At the PBEsol+DMFT level, a (110) film of NiCu4 (about 8 Å thick ({210} on the underlying cubic axes), with Ir for the outermost Cu) shows an electronic heat capacity coefficient γ of 23.270 mJ/(mol K²).